Task: estimate the r²SCAN+U result for maricite sodium manganese(II) phosphate in Pnma, no. 62.
Answer: hydrostatic pressure coefficient of the energy gap 12.7 meV/GPa, calculated derivative of the band gap with respect to ln V -1.19 eV, calculated slope of the minimum direct gap vs. ln(V/V0) -1.07 eV, logarithmic volume derivative of the magnetic moment 0.06 and bulk modulus (K) 93.5 GPa

Task: estimate the GGA-PBEsol result for a neutral vacancy on the titanium sublattice (next to 8 Ti and 4 Zn) in Ti₄Zn in I4/mmm, no. 139 (cell size N_atoms = 25).
Answer: density of states within about 0.4 eV of the Fermi energy 1.205 states/eV per atom